Simulation summary

Crystal, Space group, System, Theory, Remark, Thermopower at 900 K for a doping level of 1e+18 cm⁻³ [μV K⁻¹], Thermopower at 900 K for a doping level of 1e+19 cm⁻³ [μV K⁻¹], Thermopower at 900 K for a doping level of 1e+20 cm⁻³ [μV K⁻¹], Thermopower at 900 K for a doping level of 1e+21 cm⁻³ [μV K⁻¹]
monoclinic AuGe₂S₂, No. 12, electron carriers, HSE06 + spin-orbit coupling, -, 23, 23, 23, 12
tetragonal zinc gallium aluminum selenide (ZnGaAlSe₄), No. 82, valence-band holes, HSE06 + spin-orbit coupling, -, 719, 521, 327, 156
Al2SiSe, I-42d, electrons, r2SCAN + spin-orbit coupling, -, -615, -419, -231, -89
cubic lead magnesium tungsten oxide (Pb₂MgWO₆), No. 225, valence-band holes, HSE06 + spin-orbit coupling, -, 652, 454, 260, 104
rhombohedral thallium bismuth sulfide (TlBiS₂), No. 166, valence-band holes, r2SCAN + spin-orbit coupling, "The undoped crystal's own electrons and holes change the coefficient by 10 μV/K or more up to 10¹⁸ per cm³ at 300 K, up to 10¹⁹ at 600 K and up to 10¹⁹ at 900 K, and the second set's often at heavier doping and lower temperature too. Those values, of which some even have their sign reversed, hang on the gap, and on giving electrons and holes the same relaxation time. r2SCAN usually makes a gap too narrow. HSE06 gives these bands a gap of 0.27 eV", -16, 155, 221, 124
monoclinic barium molybdenum oxide (BaMoO₄), No. 11, electron carriers, HSE06 + spin-orbit coupling, "The electrons are so heavy that they may hop rather than move in bands, which the calculation assumes", -878, -679, -481, -282
orthorhombic Cd₂GeP₄, No. 62, valence-band holes, r2SCAN + spin-orbit coupling, "The undoped crystal's own electrons and holes change the coefficient by 10 μV/K or more up to 10¹⁸ per cm³ at 900 K, and the second set's often at heavier doping and lower temperature too. Those values hang on the gap, and on giving electrons and holes the same relaxation time. r2SCAN usually makes a gap too narrow. HSE06 gives these bands a gap of 1.26 eV", 343, 447, 260, 101
monoclinic Ag₃SiF₇, No. 8, valence-band holes, r2SCAN + spin-orbit coupling, "The undoped crystal's own electrons and holes change the coefficient by 10 μV/K or more up to 10¹⁸ per cm³ at 900 K, and the second set's often at heavier doping and lower temperature too. Those values hang on the gap, and on giving electrons and holes the same relaxation time. r2SCAN usually makes a gap too narrow. HSE06 gives these bands a gap of 2.96 eV; The holes are so heavy that they may hop rather than move in bands, which the calculation assumes", 825, 637, 439, 240
Sc4C3, I-43d, electrons, HSE06 + spin-orbit coupling, -, -514, -529, -340, -185
trigonal CaSiTeO₆, No. 149, valence-band holes, HSE06 + spin-orbit coupling, "The holes are so heavy that they may hop rather than move in bands, which the calculation assumes", 914, 716, 517, 318
MoSeS, P-3m1, holes, r2SCAN + spin-orbit coupling, "The undoped crystal's own electrons and holes change the coefficient by 10 μV/K or more up to 10¹⁹ per cm³ at 900 K, and the second set's often at heavier doping and lower temperature too. Those values hang on the gap, and on giving electrons and holes the same relaxation time. r2SCAN usually makes a gap too narrow. HSE06 gives these bands a gap of 1.29 eV", 103, 398, 228, 62
tetragonal Al₂BeSiN₄, No. 121, valence-band holes, HSE06 + spin-orbit coupling, -, 859, 660, 462, 266